DFT results

Within DFT-r2SCAN, the dilute limit of Te doping in hexagonal CaGeZn (No. 194) (remark: it replaces Ge) is found to have a change of volume of 11.7 Å³ per solute atom.